Within LDA (VWN), an isolated sheet of As1 Ni2 Se2 (bilayer, one layer rotated by 180°, Se directly above Se) is found to have an electronic density of states near the Fermi level (within about 0.2 eV) of 0.554 states/eV per atom. Within r²SCAN+rVV10, CsLiAg2Br4 in I222 is found to have a formation energy of -1.13 eV per atom. Within r2SCAN, La2 O4 Zn1 in #62 (T = 300 K) is found to have a lattice thermal conductivity (κl) along [100] of 3.8 W m-1 K-1, a b-direction phonon thermal conductivity kph of 4.6 W m-1 K-1 and a κph ∥ c of 2.7 W m-1 K-1. Fe1 I1 K2 O6 in #225 was studied in r2SCAN, where its mean atomic volume equals 12.1 Å³ per atom.